With DFT-HSE06, we obtain for FeGeO2 (P4/nmm) (on the lattice of SnGeO2) a largest local spin magnetic moment μ_spin of 3.670 Bohr magnetons.